{"compound": "orthorhombic AlGd3O6", "space_group": "Cmc2_1", "method": "r²SCAN+rVV10, for one domain at 0 K", "absolute value of the piezoelectric charge constant d_33 along the c axis [pC/N]": 1.0}